First-principles data

r2SCAN+rVV10 run on Ag3SnTe4 (I-42m) finished: magnetic moment per atom = 0.00 Bohr magnetons per atom
r2SCAN+rVV10 run on C36H44 (P-1) finished: single-crystal elastic constant C44 = 6.2 GPa, single-crystal elastic constant C55 = 7.6 GPa, single-crystal elastic constant C66 = 12.1 GPa, single-crystal elastic constant C14 = 2.2 GPa, single-crystal elastic constant C15 = 0.5 GPa, single-crystal elastic constant C16 = 12.4 GPa
HSE06 run on PbGaO(BO3) (Pnma), (1 0 1) facet, O-terminated, with B, Pb, 2 O, Pb and O beneath, from the bulk band edges finished: surface ionization potential (IP) = 7.43 eV
r2SCAN run on Ta4W5Mo4 (C2/m) finished: Fermi-level DOS including spin-orbit effects = 0.43 per eV per atom
r2SCAN run on CaMnFeP2 (I-4m2) finished: modulus of rigidity = 32.0 GPa, elastic modulus = 79.7 GPa, Poisson's ratio ν = 0.24, density = 4.22 g/cm³, hydrostatic bulk modulus = 42.2 GPa, universal anisotropic index = 1.8
r2SCAN run on MgAl2SiN4 (I-42m) finished: Vzz at the Mg nucleus = 1.38 ×10²¹ V/m², electric field gradient asymmetry η at the magnesium nucleus = 0.00, magnitude of e²qQ/h at the Mg site = 6.64 MHz, highest NQR transition frequency for Mg = 1.99 MHz, Vzz at the Al nucleus = 0.73 ×10²¹ V/m², electric field gradient asymmetry η at the aluminum nucleus = 0.00
r2SCAN+rVV10 run on PSe (C2/m), at 600 K finished: 50% quantile of the κL-weighted phonon frequency distribution = 69 cm^-1, 90% quantile of the κL-weighted phonon frequency distribution = 149 cm^-1
r2SCAN+rVV10 run on C8H10N2 (P21/c) finished: formation energy from the elements = -0.04 eV per atom
r2SCAN run on SrPt2In2 (I4/mmm) finished: real part of the dielectric function at 633 nm = -6.6, dielectric loss factor ε″ at 633 nm wavelength = 9.0
r2SCAN run on Cu3ZrSe4 (P-43m) finished: real part of the dielectric function at 633 nm = 5.4, dielectric loss factor ε″ at 633 nm wavelength = 1.5
r2SCAN run on Mn39Fe15GeB (P1) finished: formation energy from the elements = 0.09 eV per atom
r2SCAN+rVV10 run on Cu2Zn3Br8 (P-4) finished: density = 4.57 g/cm³, ΔE vs. competing phases = 64 meV/atom, E_coh per atom = 2.68 eV per atom
HSE06 run on Mg2InWO6 (P1) finished: calculated Eg (direct) = 1.42 eV
r2SCAN and r2SCAN+rVV10 run on Sr3Ga2As4 (C2/c) finished: maximum polar-mode LO frequency ωLO = 256 cm^-1
HSE06 run on wurtzite GaN (P63mc), S–F defect pair (S_N–F_i) (remark: shallow levels aren't counted) finished: lower limit of the stable charge-state range = 0 e
r2SCAN with HSE06 band edges run on Rb2Cu2TiS4 (P42/mcm), Er-on-Cu substitution, in the growth that favours it most (remark: further charges may be stable) finished: formation energy in the +2 charge state with the Fermi level at the valence band maximum = 0.15 eV, formation energy in the +1 charge state with the Fermi level at the valence band maximum = 1.69 eV, formation energy in the 0 charge state with the Fermi level at the valence band maximum = 3.13 eV
HSE06 run on Na2PtSe2(0 1 0) (Cmc21), Se-terminated, with Na beneath, from the bulk band edges finished: surface ionization potential (IP) = 4.80 eV
r2SCAN run on CaIrIn3Ga (Pmma) finished: ρλ product along the least favorable axis = 49.1 ×10⁻¹⁶ Ω m²
r2SCAN+rVV10 run on KAlBr4 (Pnna) finished: avg. Bader vol. (K) = 21.6 Å³, avg. Bader vol. (Al) = 5.3 Å³, avg. Bader vol. (Br) = 41.6 Å³
DD-RSH-CAM run on Zn3InGaO6 (R3m), Zn-site vacancy, site 3a at 0 0 0.12 finished: transition level (+/-) above Ev = 1.99 eV, transition level (+/-) below Ec = 2.22 eV, double acceptor level (-/2-) above Ev = 2.71 eV, double acceptor level (-/2-) below Ec = 1.49 eV
r2SCAN run on ZrGe2 (Fddd) finished: absorption cross section per unit volume of a small sphere in water from 400 to 700 nm = 11 μm²/μm³, absorption cross section per unit volume of a small sphere in water from 700 to 1350 nm = 4.9 μm²/μm³
r2SCAN run on Sr3OsN3 (Cmcm) finished: formation energy from the elements = -0.72 eV per atom
HSE06 run on Ru2VO6 (Cmmm) finished: calculated band-gap energy = 0.00 eV
r2SCAN run on ScPdPtSn (F-43m) finished: Im ε_inter at ħω = 0.5 eV = 57, Im ε_inter at ħω = 0.75 eV = 32, Im ε_inter at ħω = 1 eV = 15, Im ε_inter at ħω = 1.25 eV = 17, Im ε_inter at ħω = 1.5 eV = 25, Im ε_inter at ħω = 2 eV = 11